1. Ni2MoO6 (P4_2/mnm): r2SCAN+U conventional cell volume 180.0 Å³, number of formula units Z 2
2. Li2LuBiI6 (P2_1/m): r2SCAN+D4 conventional cell volume 722.2 Å³, number of atoms in the cell 20
3. Ti2TaMoC3 (P-1): HSE06 conventional cell volume (Z = 2) 162.1 Å³
4. TaV5S2 (Immm): r²SCAN conventional cell volume 221.1 Å³, number of formula units Z 2
5. RhNi3Al4 (P4/mmm): r²SCAN conventional cell volume (8 atoms) 97.31 Å³
6. Tl4SnSe8 (R3m): PBEsol conventional cell volume (hexagonal axes, Z = 3) 1119 Å³
7. Li3InBr6 (C2/c): r2SCAN+rVV10 conventional cell volume 982.4 Å³, number of formula units Z 4, volume per atom 24.56 Å³
8. CdZnSe2 (R3m): LDA conventional cell volume (hexagonal axes, 12 atoms) 294.8 Å³